Calculated properties

a photovoltaic cell's simulation (drift-diffusion, with HSE06's gap and AMSET on r2SCAN's bands) run on Bi2Mg8Te5 (space group C2), light: 520, lifetime: 1, gap: HSE06, bands: semilocal finished: cell efficiency under the laser at 520 nm = 49.0 %, open-circuit voltage under the laser at 520 nm = 1.46 V, short-circuit current per watt under the laser at 520 nm = 406 mA/W, fill factor under the laser at 520 nm = 83 %